When YTi2Nb (P4/mmm) is calculated with DFT-r2SCAN, the Y-4d N(E_F) per eV per Y atom is 1.00, the Ti-3d N(E_F) per eV per Ti atom is 1.24 and the Nb-4d N(E_F) per eV per Nb atom is 0.51. When Ag(BF4)3 (R3c, no. 161) is calculated with r2SCAN and HSE06 (remark: has imaginary modes), the optical dielectric constant is 2.89, the refractive index n is 1.70, the double refraction is 0.028, the electronic zero-frequency reflectivity R(0) is 0.067, the electronic polarizability volume is 19.6 Å³ per formula unit and the frequency of the highest polar LO mode is 1303 cm⁻¹. When LaPS4 (I41/acd, no. 142) (temp. 300 K) is calculated with r2SCAN+rVV10, the lattice thermal conductivity (κ_l) along [100] is 2.3 W/m·K, the lattice thermal conductivity κ_l in the b direction is 2.3 W/m·K and the phonon thermal conductivity parallel to c is 2.4 W/m·K. When NbIrCo4 (F-43m, no. 216) is calculated with DFT-PBEsol, the lowest zone-centre optic mode frequency (negative when imaginary) is 101.9 cm⁻¹. We ran DFT-r2SCAN on CoZn7 (Fm-3m) and found that its zz component of the Co electric-field-gradient tensor in its principal axis system is 0.00 ×10²¹ V/m². We ran r2SCAN+U on MgFe2O5 (Cmcm, no. 63) and found that its Pugh's ductility index (B/G) is 2.06, its longitudinal speed of sound is 7.41 km s⁻¹, its sound velocity v_T (shear mode) is 4.02 km s⁻¹, its v_m is 4.49 km s⁻¹, its Debye characteristic temperature is 601 K and its minimum lattice thermal conductivity is 1.7 W/m·K. We ran MACE-MPA-0 (machine-learned potential) on Ta6FeSb2 (P-62m) and found that its E_f is -0.03 eV/atom. We ran DFT-HSE06 on ZrV3C4 (Pm-3m, no. 221) (in the TaV3C4 lattice) and found that its lowest zone-centre optic mode frequency (negative when imaginary) is 213.0 cm⁻¹. When SrAg2Sb2 (P4/nmm, no. 129) is calculated with r2SCAN+rVV10, the unscreened Drude ħω_p is 4.37 eV, the minimum unscreened plasma energy over polarizations is 1.51 eV, the energy of the lowest-lying plasmon is 1.79 eV, the transparency window width above the plasmon energy is 0.00 eV and the fraction of incident sunlight absorbed by an opaque specimen is 49 %. We ran GW (G0W0 from r2SCAN) on CuGeON (Pmc21) and found that its Z factor at the valence band edge is 0.72 and its quasiparticle weight at the conduction band minimum is 0.78. We ran DFT-r2SCAN on Eu(TeO3)Br (Pnma) and found that its Eu 5d PDOS per atom integrated over occupied states is 1.2, its normalized first moment of the occupied Eu 5d projected density of states about the VBM is -2.60 eV, its Eu 4f PDOS per atom integrated over occupied states is 6.2, its normalized first moment of the occupied Eu 4f projected density of states about the VBM is -1.03 eV, its Te 5s PDOS per atom integrated over occupied states is 1.3 and its normalized first moment of the occupied Te 5s projected density of states about the VBM is -7.93 eV. When MgRu4Si3 (P4/mmm, no. 123) is calculated with DFT-r2SCAN, the average QTAIM charge of Mg is 1.61 e, the average QTAIM charge of Ru is -0.91 e and the average QTAIM charge of Si is 0.68 e. We ran r2SCAN+rVV10 on Sr2GeSe4 (Ama2) and found that its zz component of the Ge electric-field-gradient tensor in its principal axis system is 1.37 ×10²¹ V/m², its asymmetry parameter η of the Ge EFG tensor is 0.63, its magnitude of the Ge quadrupole coupling constant is 6.51 MHz and its highest Ge NQR frequency is 1.05 MHz. When Mg3RhGa2(0 0 1) (Immm, no. 71) (film thickness 7.7 Å) is calculated with WC (remark: doubtful: it includes the strain energy of another functional's geometry), the γ_surf is 0.87 J/m². When LiCa2NSe (P4/mmm, no. 123) is calculated with DFT-r2SCAN, the E_f is -1.41 eV/atom. When PbSnSeS (Pmm2, no. 25) ((100)-plane biaxial strain: +1%) is calculated with SevenNet-l3i5 (machine-learned potential), the strain energy is 1.231 meV atom⁻¹ and the half-trace of the in-plane stress tensor (compression negative) is 0.695 GPa. When the 121Sb Mössbauer spectrum of PdGeSb (P21/c) is calculated with DFT-r2SCAN, the Sb isomer shift relative to InSb is -0.73 mm/s, the Mössbauer quadrupole coupling of antimony is -3.34 mm/s, the zz component of the Sb electric-field-gradient tensor in its principal axis system is 7.61 ×10²¹ V/m² and the asymmetry parameter η of the Sb EFG tensor is 0.13. When BaMgZn2 (R3m) (+1% uniaxial strain along [0001]) is calculated with DFT-r2SCAN, the density of states N(E) averaged over approximately E_F ± 0.2 eV is 0.701 states/eV per atom, the Fermi velocity averaged over the Fermi surface is 4.169 10⁵ m/s, the strain energy is 0.422 meV atom⁻¹ and the tension-positive uniaxial stress is 0.457 GPa. We ran r2SCAN + SOC on Ca6GaN5 (P63/mcm) (remark: The undoped crystal's own electrons and holes change the coefficient by 10 μV/K or more up to 10¹⁹ per cm³ at 900 K, and the second set's often at heavier doping and lower temperature too. Those values, of which some even have their sign reversed, hang on the gap, and on giving electrons and holes the same relaxation time. r2SCAN usually makes a gap too narrow) and found that its undoped a-axis Seebeck coefficient at 600 K is -796 μV K⁻¹, its undoped a-axis Seebeck coefficient at 900 K is -553 μV K⁻¹, its intrinsic Seebeck coefficient along the c axis at 600 K is -892 μV K⁻¹ and its intrinsic Seebeck coefficient along the c axis at 900 K is -601 μV K⁻¹. We ran DFT-PBEsol on BaZnHgGa2 (Imm2, no. 44) and found that its E_f is -0.39 eV/atom. When Cs2LiGaAs2 (Ibam, no. 72) is calculated with r2SCAN+rVV10, the minimum Ga–As interatomic distance is 2.54 Å, the minimum Li–As interatomic distance is 2.76 Å and the minimum Cs–As interatomic distance is 3.53 Å. When V2Pt3 (I4/mmm, no. 139) is calculated with DFT-r2SCAN, the lowest zone-centre optic mode frequency (negative when imaginary) is 67.91 cm⁻¹. We ran DFT-r2SCAN on AcGaN2 (Pmmn) and found that its E_f is -0.90 eV/atom. We ran r2SCAN+rVV10 on Rb2PbPuTe4 (P2/m) and found that its mean Rb Bader volume is 30.4 Å^3, its mean Pb Bader volume is 27.9 Å^3, its mean Pu Bader volume is 22.7 Å^3 and its mean Te Bader volume is 49.6 Å^3. When MgSn5Te6 (C2/m, no. 12) (temp. 300 K) is calculated with r2SCAN+rVV10, the lattice thermal conductivity (κ_l) along [100] is 1.3 W/m·K, the lattice thermal conductivity κ_l in the b direction is 1.2 W/m·K and the phonon thermal conductivity parallel to c is 1.3 W/m·K. We ran r2SCAN+rVV10 on magnesium tungstate (C2/c, no. 15) and found that its root mean square displacement (RMSD) of Mg along the crystallographic a axis at 298 K is 0.074 Å, its RMS atomic displacement (Mg, b axis, 298 K) is 0.109 Å, its u_rms of Mg along c at 298 K is 0.075 Å, its root mean square displacement (RMSD) of W along the crystallographic a axis at 298 K is 0.066 Å, its RMS atomic displacement (W, b axis, 298 K) is 0.074 Å and its u_rms of W along c at 298 K is 0.059 Å. We ran PET-OMat-S (machine-learned potential) on SnHfGe2 (P3m1) and found that its volume is 29.4 A^3/atom. When La3FeGa5 (P-62m, no. 189) is calculated with DFT-r2SCAN, the product of resistivity and electron mean free path along the least favourable axis is 51.2 ×10⁻¹⁶ Ω m². We ran SCAN on Sr2Y2O5 (C2/m, no. 12) (remark: doubtful: it includes the strain energy of another functional's geometry) and found that its E_f is -3.52 eV/atom. We ran DFT-HSE06 on Sn2TiSe3Te3 (P3m1, no. 156) (remark: doubtful: it includes the strain energy of another functional's geometry) and found that its E_f is -0.47 eV/atom. When the (100) surface of BaZnOS (Pca21) (15.6 Å film) is calculated with HSEsol, the CBM depth below vacuum is 1.91 eV. When C4H10N4O6 (P21/c, no. 14) is calculated with r2SCAN+rVV10, the m* of holes at 3° from the a-axis is 1.9 m_0, the hole eff. mass (b direction) is 30 m_0 and the hole eff. mass (3° from ab-plane normal) is 45 m_0.